First-principles data

C15 ZrCr2 by GGA-PBEsol → lowest Γ-point phonon frequency excluding acoustic modes (imaginary reported as negative) 189.4 cm⁻¹
Mg7In3 (space group C2/m) by r²SCAN → interband contribution to ε2 at 0.5 eV 123, interband contribution to ε2 at 0.75 eV 77, interband contribution to ε2 at 1 eV 57, interband contribution to ε2 at 1.25 eV 49, interband contribution to ε2 at 1.5 eV 44, interband contribution to ε2 at 2 eV 17
Ti3Mo3N4 (space group P4mm) by PET-OMat-S (machine-learned potential) → lowest Γ-point phonon frequency excluding acoustic modes (imaginary reported as negative) 73.47 cm⁻¹
Hf6CuBi2 (space group P-62m) by r²SCAN → EFG Vzz (Cu) -2.40 ×10²¹ V/m², η of the EFG at Cu 0.00, magnitude of the Cu quadrupole coupling constant 12.8 MHz, highest pure quadrupole resonance frequency of copper 6.38 MHz, EFG Vzz (Bi) 2.71 ×10²¹ V/m², η of the EFG at Bi 0.00
Ni5AlP2 (space group Immm) by r²SCAN → interband contribution to ε2 at 0.5 eV 73, interband contribution to ε2 at 0.75 eV 45, interband contribution to ε2 at 1 eV 37, interband contribution to ε2 at 1.25 eV 27, interband contribution to ε2 at 1.5 eV 20, interband contribution to ε2 at 2 eV 11
CoPdNi (space group C2/m), (100) surface, 10.6 Å film by PET-OMat-S (machine-learned potential) → surface energy 1.75 J/m²
Tl2MgNiAl10F36 (space group P-1) by r²SCAN → Λ at κ_cum/κL = 0.5 (r2SCAN phonon BTE, 300 K) 2.6 nm, four-phonon scattering rate of heat-carrying phonons normalized to their total rate at 300 K (Boltzmann equation, r2SCAN functional) 9.3 %
ScZr3Sn (space group P-1) by r²SCAN → Sc 3d partial density of states at the Fermi level per eV per Sc atom 0.68, Zr 4d partial density of states at the Fermi level per eV per Zr atom 0.79, Sn 5s partial density of states at the Fermi level per eV per Sn atom 0.021, Sn 5p partial density of states at the Fermi level per eV per Sn atom 0.25
NaClF2 (space group P63/mmc) by r2SCAN with spin–orbit coupling → valence-band spin splitting 0.00 meV, spin-splitting parameter α of the valence band 0.00 eV Å, conduction band spin-splitting energy 0.00 meV, CB spin-splitting coefficient α 0.00 eV Å
Sr6Zn5Ga (space group Cmmm) by r²SCAN → absorption cross section per particle volume (C_abs/V) for a small sphere immersed in water, 400 to 700 nm 36 μm²/μm³, absorption cross section per particle volume (C_abs/V) for a small sphere immersed in water, 700 to 1350 nm 7.1 μm²/μm³
Ca9In4 (space group I4/m) by r²SCAN → EFG Vzz (In) -9.76 ×10²¹ V/m², η of the EFG at In 0.67, magnitude of the In quadrupole coupling constant 182 MHz, highest pure quadrupole resonance frequency of indium 29.2 MHz
SrGe4Se4S (space group Immm) by GGA-PBEsol → average volume per atom 22.8 Å^3/atom
ZrTiN (001) surface (space group C2/m), slab thickness = 4.9 Å by HSE06 (remark: doubtful: it includes the strain energy of another functional's geometry) → surface energy 1.86 J/m²
Ni2SbTe3 (space group P-3m1), gallium atom occupying a nickel lattice site (next to 6 Te), 1/12 substitution by MACE-MPA-0 (machine-learned potential) → substitution energy E_sub 0.12 eV
TiRhCu2 (space group I4/mmm), +1.5% uniaxial deformation along [100] by r²SCAN → calculated electronic band gap 0.00 eV
Pb3CdSe4 (space group Amm2), at 2 GPa by evGW0@PBEsol → median energy of optical transitions 3.159 eV
Ta4V12Cr3MnB16 (space group I4/m) by r²SCAN → K0 255 GPa
PbGeS2 (space group P21/c), temperature: 600, bands: hse06, carriers: electrons, doping: 19 by r2SCAN's bands fitted to HSE06's (with spin-orbit coupling) → band gap used in the calculation (HSE06 with spin-orbit coupling) 1.53 eV
ordered PbGe0.5Si3.5 (space group Imm2) by PET-OMat-S (machine-learned potential) → E_f 0.24 eV per atom
Ti3O3N2 (space group Cmc2_1), 600 K by r²SCAN → intragrain lattice thermal conductivity along a for a grain size of 100 nm 3.9 W/m·K, grain-interior phonon thermal conductivity parallel to b at 100 nm grain size 3.1 W/m·K, intragrain lattice thermal conductivity along c for a grain size of 100 nm 3.4 W/m·K
ordered Mg0.25Cd0.75Te (space group P-43m), cadmium-on-magnesium antisite, in the growth regime where the defect forms most readily by r2SCAN+rVV10 with HSE06 band edges → defect formation energy at the valence band maximum (q = 0) -0.02 eV
CaPtP (space group I41md) by r²SCAN → R at λ = 450 nm 37 %, R at λ = 550 nm 43 %, R at λ = 633 nm 47 %, R at λ = 650 nm 49 %
HgZn2Si3As6 (space group C2) by r²SCAN → shear modulus 44 GPa, elastic modulus (E) 109 GPa
CeYZn2As2O2 (space group P4mm) by r²SCAN → cohesive energy (E_coh) 4.82 eV per atom, mass density 6.31 g/cc
MnCoRhSi (space group F-43m) by r²SCAN → local magnetic moment on Mn 3.46 Bohr magnetons, local magnetic moment on Co 1.36 Bohr magnetons, local magnetic moment on Rh 0.35 Bohr magnetons, local magnetic moment on Si -0.05 Bohr magnetons
MgSe2O7 (space group P-1), at 300 K by r²SCAN → median speed of heat-carrying phonons along the lowest-κ direction 1.2 km s⁻¹
MnRh2Ir (space group P4/mmm) by r²SCAN → EFG Vzz (Mn) -0.91 ×10²¹ V/m², η of the EFG at Mn 0.00, magnitude of the Mn quadrupole coupling constant 7.24 MHz, highest pure quadrupole resonance frequency of manganese 2.17 MHz
Rb4Au4Se2TeS (space group Imm2), at p = 4 GPa by GGA-PBEsol (remark: without LO-TO splitting) → maximum zone-center phonon frequency (no LO-TO splitting) 351 cm⁻¹
Li6Ta4Mn5H30 (space group I-4), (211) surface, no spin by r²SCAN → surface energy 0.95 J/m²
AuCu3-type LaPb3 by r²SCAN → interband contribution to ε2 at 0.5 eV 61, interband contribution to ε2 at 0.75 eV 48, interband contribution to ε2 at 1 eV 36, interband contribution to ε2 at 1.25 eV 41, interband contribution to ε2 at 1.5 eV 32, interband contribution to ε2 at 2 eV 20
Y2InCu3O6 (space group C2/m), at p = 4 GPa by r²SCAN → static relative permittivity 9.6
Sr3CaPtO6 (space group R-3c) by r²SCAN → 11 component of the elastic stiffness tensor in Voigt notation 182 GPa, 12 component of the elastic stiffness tensor in Voigt notation 73.9 GPa, 13 component of the elastic stiffness tensor in Voigt notation 67.2 GPa, 33 component of the elastic stiffness tensor in Voigt notation 239 GPa, 44 component of the elastic stiffness tensor in Voigt notation 67.4 GPa, 14 component of the elastic stiffness tensor in Voigt notation 7.7 GPa